Calculated properties

At the PET-OMat-S (machine-learned potential) level, intermetallic TiIr2Cu [I4/mmm, tetragonal] shows a cell volume V of 112.9 Å³ and a number of formula units Z of 2. At the DFT-PBEsol level, intermetallic V3Pd2 [I4/mmm, tetragonal] shows a cell volume V of 136.0 Å³ and a number of formula units Z of 2. At the MACE-MPA-0 (machine-learned potential) level, HgPb4Se5 [R-3m] shows a cell volume V (hexagonal axes, 30 atoms) of 865.8 Å³ and a volume per atom of 28.86 Å³. According to PET-OMat-S (machine-learned potential), PbGe4S5 [I4/mmm, tetragonal] has a cell volume V of 446.4 Å³ and a number of atoms in the cell of 20. According to DFT-PBEsol, Ba4PBiS [I4mm, tetragonal] has a cell volume V of 557.1 Å³ and a number of formula units Z of 2. According to DFT (LDA), KLaTi2O6 (potassium lanthanum titanium oxide) [P4/mmm, tetragonal] has a cell volume V (10 atoms) of 114.7 Å³ and a volume per atom of 11.47 Å³. At the DFT-PBE level, W2ReO9 (tungsten rhenium oxide) [Cmmm, orthorhombic] shows a cell volume V of 334.8 Å³, a number of formula units Z of 2 and a volume per atom of 13.95 Å³. At the DFT-HSE06 level, intermetallic Pt5Zn [Cmmm, orthorhombic] shows a cell volume V of 178.2 Å³, a number of formula units Z of 2 and a volume per atom of 14.85 Å³. At the r2SCAN+rVV10 level, Sr2LaAl3Sn2O12 [I4_1/acd, tetragonal] shows a cell volume V (160 atoms) of 2042 Å³ and a volume per atom of 12.76 Å³. At the DFT-PBEsol level, HgZn3S2Se2 [Cm, monoclinic] shows a cell volume V of 708.1 Å³ and a number of formula units Z of 4. According to DFT-HSE06, BaPd2S4 (barium palladium sulfide) [P2_1/m, monoclinic] has a cell volume V of 315.0 Å³ and a number of formula units Z of 2. According to DFT-r2SCAN, CoNiZnAl [F-43m] has a cell volume V of 186.6 Å³ and a number of formula units Z of 4.